First-principles data

formula & symmetry & case & functional & remark & result & lab value \\
\hline
Na2SiN2 & C2/m & - & PET-OMat-S+D3(BJ) (machine-learned potential) & - & heat of formation -0.3 eV/atom & - \\
MnAuS2 & R-3m & - & r²SCAN & - & μ_0M_s 0.58 T; Fermi-level spin polarization 100 % & - \\
AgMnS2 & C2/m & - & r²SCAN & - & ρλ product along the least favorable axis 95.8 ×10⁻¹⁶ Ω m² & - \\
Sr2Pd3Sb2 & C2/m & - & r²SCAN & - & theoretical band gap with SOC 0.00 eV & - \\
CoSn(PO4)2 & P21/m & - & r2SCAN+U & - & stiffness matrix element C11 114 GPa; stiffness matrix element C12 14.3 GPa; stiffness matrix element C13 30.1 GPa; stiffness matrix element C22 141 GPa; stiffness matrix element C23 3.4 GPa; stiffness matrix element C33 109 GPa & - \\
Na3MoO3F3 & R3 & - & r²SCAN & signs depend on the cell's orientation & SHG coefficient d33 -2.16 pm/V; SHG coefficient d31 -0.55 pm/V; SHG coefficient d22 0.16 pm/V; SHG coefficient d11 -0.16 pm/V & - \\
Fe2O3 & R-3c & - & BEEF-vdW & doubtful: the run may have ended in a false, metastable or unconverged electronic or spin state & DOS near EF (about ±0.4 eV) 0.756 states/eV per atom; spin polarization near EF -82.75 %; highest spin moment of any atom 0.948 Bohr magnetons & ordered moment = 5 μB (α, corundum, for Fe) \\
Ti2VB4 & Immm & - & r²SCAN & - & ωp 3.76 eV; vF,rms 3.71 ×10⁵ m/s; product of resistivity and mean free path 14.0 ×10⁻¹⁶ Ω m²; lowest plasma frequency ωp 3.11 eV; highest plasma frequency ωp in any direction 4.06 eV; ρλ product along the best axis 12.2 ×10⁻¹⁶ Ω m² & - \\
Y2Pd6Sn & P-3m1 & - & r²SCAN & - & volume 19 A^3/atom & - \\
Sr5Ag2Sn & I4/mcm & Mössbauer signal from 119Sn nuclei & r²SCAN & - & Sn isomer shift δ (vs. CaSnO3 or SnO2) 1.90 mm/s; nuclear quadrupole splitting of Sn -0.16 mm/s; electric field gradient Vzz at Sn 1.91 ×10²¹ V/m²; Sn quadrupolar asymmetry parameter ηQ 0.00 & - \\
MgPd4Au3 & I4/mmm & (101) surface, ending in half a plane of Au over Pd, Au, Pd and Au & r²SCAN & - & work function φ 5.1 eV & - \\
TlPbGaF6 & P3 & - & GGA-PBEsol & - & lowest optical phonon frequency at Γ (imaginary shown as negative) 54.10 1/cm & - \\
Ca14LaMg & P4/mmm & - & r²SCAN & - & distance between the nearest calcium and magnesium atoms 3.78 Å; nearest-neighbour spacing d(Ca–Ca) 3.81 Å; distance between the nearest calcium and lanthanum atoms 3.85 Å & - \\
TlInNpBr6 & P42nm & - & r2SCAN+U & - & volume 41 A^3/atom & - \\
K2BaThO4 & P2/m & - & r²SCAN & - & r²SCAN bandgap excluding SOC 3.57 eV & - \\
MgNiPt2 & P4/mmm & - & r²SCAN & - & CIE L* 82; colour parameter a* 3; CIE b* 7; C* 7 & - \\
BiCoSeO6 & P-31c & - & r2SCAN+U & - & magnitude of the Co quadrupole coupling constant 0.586 MHz; highest nuclear quadrupole resonance frequency of cobalt 0.126 MHz; electric field gradient Vzz at Se 2.61 ×10²¹ V/m²; Se quadrupolar asymmetry parameter ηQ 0.00; electric field gradient Vzz at O 13.1 ×10²¹ V/m²; O quadrupolar asymmetry parameter ηQ 1 & - \\
Pt0.762W0.238Se2 & P-3m1 & random-alloy phase & r2SCAN+rVV10 & - & volume 22 A^3/atom & - \\
MoOF4 & P21/c & - & HSE & - & ε∞ 2.38; optical refractive index 1.54; birefringence 0.027; electronic zero-frequency reflectivity R(0) 0.046; high-frequency polarizability α∞ 6.35 Å³ per formula unit & - \\
monoclinic ZrO2 & P21/c & zirconium-site germanium neighboring zirconium-site silicon & PBE0 & a level of Ge_Zr–Si_Zr may be missing & donor level (+/0) above Ev 1.22 eV; transition level (0/2−) above Ev 4.02 eV & - \\
AgZnInSe3 & Cm & Al on Zn's site, in the growth that favours it most & r2SCAN+rVV10 with HSE06 band edges & - & formation energy E_f of the defect with charge +1 for a Fermi level at the top of the valence band -0.27 eV; formation energy E_f of the defect with charge 0 for a Fermi level at the top of the valence band 0.67 eV & - \\
ZrRh4Zn2Si & P4/mmm & - & r²SCAN & - & heat of formation -0.8 eV/atom & - \\
Ca2Y3Mg2 & Cmmm & - & r²SCAN & - & heat of formation 0.0 eV/atom & - \\
Na2Sn(C2O4)2 & C2/c & mobile electrons & HSE06 with spin–orbit coupling & - & Seebeck coefficient at 600 K and a carrier concentration of 1e+18 cm⁻³ -748 uV/K; Seebeck coefficient at 600 K and a carrier concentration of 1e+19 cm⁻³ -550 uV/K; Seebeck coefficient at 600 K and a carrier concentration of 1e+20 cm⁻³ -352 uV/K; Seebeck coefficient at 600 K and a carrier concentration of 1e+21 cm⁻³ -157 uV/K & - \\
Cu2CdGeSe3S & Cm & holes & r2SCAN with spin–orbit coupling & The undoped crystal's own electrons and holes change the coefficient by 10 μV/K or more up to 10¹⁹ per cm³ at 600 K and up to 10²⁰ at 900 K, and the second set's often at heavier doping and lower temperature too. Those values, of which some even have their sign reversed, hang on the gap, and on giving electrons and holes the same relaxation time. r2SCAN usually makes a gap too narrow. HSE06 gives these bands a gap of 0.97 eV & maximum PF/τ at 300 K 15 ×10¹⁰ W/(m K² s); maximum PF/τ at 600 K 43 ×10¹⁰ W/(m K² s); maximum PF/τ at 900 K 71 ×10¹⁰ W/(m K² s) & - \\
RbNaO & P4/nmm & - & r²SCAN & without LO-TO splitting & highest optical phonon frequency at Γ 308 1/cm & - \\
VRu2Zn & Fm-3m & pressurized to 10 GPa & HISS+SOC & - & DOS near EF (about ±0.2 eV) 0.581 states/eV per atom; Fermi velocity averaged over the Fermi surface 4.564 10⁵ m/s & - \\
α-Pa(110) on a tetragonal BaCu2O2(100) substrate & - & - & r2SCAN+rVV10 & this method failed a lab check: work of separation & work of interfacial separation 2.09 J m-2 & - \\
Ti4TaZn3 & P4/mmm & - & r²SCAN & - & orbital-resolved DOS at EF for Ti 3d (eV⁻¹ per Ti atom) 0.79; orbital-resolved DOS at EF for Ta 5d (eV⁻¹ per Ta atom) 0.56; orbital-resolved DOS at EF for Zn 3d (eV⁻¹ per Zn atom) 0.009 & - \\
Na2MnGeSe4 & I-4 & - & r2SCAN+rVV10 & - & mean Bader effective charge QB of Na 0.86 e; mean Bader effective charge QB of Mn 1.12 e; mean Bader effective charge QB of Ge 1.07 e; mean Bader effective charge QB of Se -0.98 e & - \\
LiInSi2O6 & C2/c & at 600 K & r²SCAN & - & median free path of the heat carriers 16 nm; median velocity of the phonons responsible for heat conduction 3.6 km/s; median lifetime of heat-carrying phonons 4.3 ps & - \\
MgCd3Hg2Te6 & P3m1 & - & HISS+SOC & - & theoretical energy band gap 0.9 eV & - \\